First-principles data

r²SCAN with HSE06 band edges predicts that a Fe(Y) center in X1-Y2SiO5 (4e (0.03, 0.13, 0.23), under optimal growth conditions for forming this defect) has a ΔEf(q = -3) with the Fermi energy at the VBM of 16.45 eV.
r²SCAN with HSE06 band edges gives Cu on Zr's site in Na2Cu2ZrS4 in C2/m (in the growth that favours it most) a ΔEf(q = -1) with the Fermi energy at the VBM of 2.51 eV and a ΔEf(q = -3) with the Fermi energy at the VBM of 2.93 eV.